Calculations on tetragonal SnPd9Ta2 (P4/mmm) with r2SCAN meta-GGA yield a mean interband ε2 from 800 to 2500 nm of 32.

With r2SCAN+U, we obtain for Ba4GdMn3O12 (R-3m) a formation energy of -2.69 eV per atom.

Calculations on GdPuBr6 (C2) with r2SCAN+rVV10 shifted to the HSE06 gap yield a refractive index at 589 nm (nearly perpendicular to the ab plane) of 1.78, a refractive index at 589 nm (at 5° from a) of 1.83 and a refractive index at 589 nm (along b) of 1.83.

With r2SCAN+rVV10, we obtain for monoclinic C7H5N3O (P2_1/c) a hole mass (at 16° from the normal to the ab plane) of 2.2 m_e, a hole mass (at 16° from a) of 9.2 m_e and a hole mass (along b) of 12 m_e.

Calculations on monoclinic ZnPd8Ti2 (C2/m) with r2SCAN meta-GGA yield a unscreened plasma energy of free electrons of 3.16 eV, a least unscreened plasma energy over polarisations of 3.00 eV, a lowest plasmon of 9.07 eV, a sunlight absorbed by an opaque piece of 38 %, a daylight through a 10 nm film of 15 % and a width of hyperbolic range of 0.00 eV.

With HSE06 hybrid DFT, we obtain for the P–F complex (P_Si–F_i) in 4H-carborundum (P6_3mc) a transition level above valence band (+2/0) of 0.55 eV and a transition level below conduction band (+2/0) of 2.59 eV.

With HSE06 hybrid DFT, we obtain for Sb on Sn's site in Er3CuSnS7 (P63) (remark: 4f levels left out) a transition level above valence band (+1/0) of 1.32 eV, a transition level below conduction band (+1/0) of 1.17 eV, a transition level above valence band (0/-1) of 1.36 eV and a transition level below conduction band (0/-1) of 1.12 eV.

Calculations on CaCu2SiS4 (I-42m) with r2SCAN meta-GGA yield a gap slope with pressure of -54.4 meV/GPa, a calculated gap slope with log volume of 3.15 eV and a hydrostatic bulk modulus of 57.9 GPa.

Calculations on monoclinic Sn5Po6 (C2/m) with r2SCAN+rVV10 yield a resistivity times mean free path along worst axis of 26.3 ×10⁻¹⁶ Ω m².

Calculations on NaAgRe2O8 (C2/m) with HSE06 hybrid DFT yield a calculated least direct gap of 4.05 eV, a calculated band gap with spin-orbit coupling of 3.93 eV and a calculated least direct gap with spin-orbit coupling of 3.99 eV.

Calculations on KVO2(SO4)·3H2O (P21) with r2SCAN meta-GGA yield an elastic constant (C46) of -2.0 GPa.

With r2SCAN meta-GGA, we obtain for tetragonal Al2Au2Ca (I4/mmm) a nearest neighbours (Au–Al) of 2.57 Å and a nearest neighbours (Ca–Au) of 3.28 Å.